formula	space group	system	method	remark	net magnetization [μB/atom]
TaCoNi14	Amm2	-	r²SCAN	-	0.6
NaFeS2	I-42d	-	PBEsol	-	0.0
MgNi4O8	R-3m	-	r2SCAN+U	-	0.0
TaCrRu2	Fm-3m	-	r²SCAN	-	0.0
dioptase (CuSiO3·H2O)	-	-	r2SCAN+U	-	0.0
BaCa2Bi3	Cmcm	-	rev-vdW-DF2	-	0.0
Co4PtNi	P6/mmm	-	r2SCAN+rVV10	-	1.5
CsTl2NpCl8	P-1	-	r2SCAN+rVV10	-	0.0
Na4NpO5	I4/m	-	r2SCAN+rVV10	-	0.0
LiEuPSe4	Ama2	-	LDA	in its own antiferromagnetic order	0.0
Mg3Ir	P63/mmc	-	BEEF-vdW	-	0.0
KPbMnBr6	P-31c	-	r2SCAN+U+rVV10	-	0.4
Sc2PS	R-3m	-	r2SCAN+rVV10	-	0.0
Ba2IrZnO6	Fm-3m	-	LDA	not the ground state	0.2
VPtGa	Cmcm	-4.5% strain applied along the [010] axis	PBEsol	-	0.0
CrFe2Rh3	Cmmm	-	PBEsol	doubtful	0.7
Ti3Cu4	I4/mmm	(001) biaxial strain, ε = -1.2%	OFR2	-	0.1
FeB4O7	P21/m	-	r2SCAN+U	-	0.0
YFeOSe2	C2/m	-	PBEsol+SOC	-	0.2
Sr2PdNpO6	C2/m	-	r²SCAN	-	0.0
Nb2Co3Cu	Ama2	-	PBEsol	-	0.1
V3CrFe10	Amm2	-	r²SCAN	doubtful	1.5
Mn2NiPd5	I4/mmm	-	r²SCAN	-	1.3
Tl2PbUBr8	P-1	-	r2SCAN+U	-	0.2